Simulation summary

We ran DFT (r2SCAN) on chalcopyrite cadmium silicon phosphide and found that its cell volume (16 atoms) is 339.0 Å³.
When InSnI4 (P1) is calculated with DFT (r2SCAN), the conventional cell volume is 577.8 Å³ and the number of atoms in the cell is 12.
When EuRh2Be2 (I4/mmm) is calculated with DFT (PBE), the unit cell volume is 161.5 Å³, the number of formula units Z is 2 and the volume per atom is 16.15 Å³.
We ran DFT (r2SCAN) on monoclinic Al2As2InP (Cm, no. 8) and found that its unit-cell volume is 284.3 Å³ and its number of formula units Z is 2.
When L12 GeNi3 is calculated with DFT (r2SCAN), the volume of the conventional unit cell is 44.09 Å³ and the number of formula units Z is 1.
When tetragonal PtRh5 (P4/mmm, no. 123) is calculated with DFT (r2SCAN), the cell volume (6 atoms) is 83.88 Å³.
When MgRuCoSi (F-43m) is calculated with DFT (r2SCAN), the unit cell volume (Z = 4) is 195.8 Å³.
We ran PET-MAD-S 1.6 (machine-learned potential) on tetragonal CuP4Sn2Tl (I-4, no. 82) and found that its conventional cell volume (16 atoms) is 381.1 Å³.
When tetragonal Co5Mo2NiTi2 (P4/mmm, no. 123) is calculated with SevenNet-0 (machine-learned potential), the unit cell volume (10 atoms) is 126.4 Å³.
When monoclinic Bi2HfO6Pd (P21/c, no. 14) is calculated with r²SCAN+rVV10, the unit cell volume is 274.2 Å³ and the number of atoms in the cell is 20.
When BaZrNbSe5 (P1) is calculated with DFT (r2SCAN), the cell volume is 1855 Å³ and the number of formula units Z is 8.
We ran PBEsol+U on trigonal Hg4S3Se3Zn2 (P3m1, no. 156) and found that its unit cell volume is 297.9 Å³, its number of atoms in the cell is 12 and its volume per atom is 24.82 Å³.
We ran DFT (r2SCAN) on hexagonal As2Au2CaRb (P63/mmc, no. 194) and found that its unit cell volume is 314.5 Å³ and its number of formula units Z is 2.
When MnB4 (Pnnm) is calculated with DFT (r2SCAN), the cell volume is 71.96 Å³ and the number of atoms in the cell is 10.
We ran DFT (r2SCAN) on tetragonal Hf5N7Sc2 (I4/mmm, no. 139) and found that its unit-cell volume is 321.7 Å³ and its number of formula units Z is 2.
We ran r²SCAN+rVV10 on orthorhombic Br2F2Th (Cmcm, no. 63) and found that its volume of the conventional unit cell (Z = 4) is 423.0 Å³.
We ran DFT (PBE) on hexagonal GeRu (P63/mmc, no. 194) and found that its volume of the unit cell is 75.52 Å³ and its number of atoms in the cell is 4.
When cubic NiSbTi (F-43m, no. 216) is calculated with B3LYP, the unit cell volume is 218.0 Å³ and the number of formula units Z is 4.
When cubic Cl6CuPdRb2 (Fm-3m, no. 225) is calculated with DFT (r2SCAN), the unit cell volume is 940.0 Å³ and the number of formula units Z is 4.
We ran DFT (r2SCAN) on HfMo2 (Fd-3m) and found that its volume of the unit cell is 430.6 Å³, its number of formula units Z is 8 and its volume per atom is 17.94 Å³.
When cubic titanium dioxide (Fd-3m, no. 227) is calculated with rigid-ion Morse (force field), the conventional cell volume is 558.6 Å³, the number of formula units Z is 8 and the volume per atom is 23.28 Å³.
When Cu2BeI4 (I-4) is calculated with HSE06+D3, the conventional cell volume is 383.0 Å³ and the number of formula units Z is 2.
We ran DFT (PBEsol) on tetragonal Au3MgZr2 (P4/mmm, no. 123) and found that its volume of the conventional unit cell is 110.6 Å³ and its number of formula units Z is 1.
We ran DFT (r2SCAN) on trigonal Cl6MgSn (P312, no. 149) and found that its volume of the conventional unit cell is 185.8 Å³ and its number of formula units Z is 1.
We ran DFT (r2SCAN) on Hf2Zr4BeGa3 (Amm2) and found that its volume of the unit cell (20 atoms) is 384.6 Å³.
When trigonal AsGa4P3 (P3m1, no. 156) is calculated with PBEsol+D3(BJ), the cell volume is 161.2 Å³, the number of formula units Z is 1 and the volume per atom is 20.14 Å³.
When tetragonal Al2CuNiTi2Zn2 (P-4m2, no. 115) is calculated with DFT (PBEsol), the unit cell volume is 108.7 Å³ and the number of atoms in the cell is 8.
We ran SCAN+rVV10 on hexagonal RbTe4TlY2 (P-6m2, no. 187) and found that its conventional cell volume is 284.8 Å³ and its number of formula units Z is 1.
When tetragonal BaCrS2 (P4/nmm, no. 129) is calculated with PET-OMat-S (machine-learned potential), the volume of the unit cell (8 atoms) is 197.0 Å³.
We ran DFT (r2SCAN) on tetragonal AlZr (P4/mmm, no. 123) and found that its unit-cell volume (2 atoms) is 38.40 Å³.
We ran r²SCAN+rVV10 on monoclinic Hg2O4Te (C2/c, no. 15) and found that its volume of the unit cell is 462.8 Å³ and its number of atoms in the cell is 28.
When hexagonal Ga3RhSc2 (P63/mmc, no. 194) is calculated with DFT (r2SCAN), the conventional cell volume (12 atoms) is 199.5 Å³.